Computed values

crystal, symmetry, functional, remark, ΔH_mix relative to K2AcScSe4 (P2/m) and Ag2AcScSe4 (P2/m) [meV atom⁻¹]
KAgAcScSe4, P2/m, DFT-PBEsol, doubtful: the cell and its end members may not have kept one structure, 3.022